First-principles data

formula	symmetry	method	result
Ti4MgCaO10	Amm2	DFT-PBEsol	conventional cell volume 441.9 Å³; number of formula units Z 2
In2MgGeN4	I-4	DFT-PBEsol	cell volume V 216.2 Å³; number of atoms in the cell 16; volume per atom 13.52 Å³
GaAlSc2O6	Cm	DFT-r2SCAN	cell volume 231.5 Å³; number of formula units Z 2; volume per atom 11.57 Å³
Hg2CdMg2Te5	C2	DFT-r2SCAN	volume of the unit cell 694.8 Å³; number of atoms in the cell 20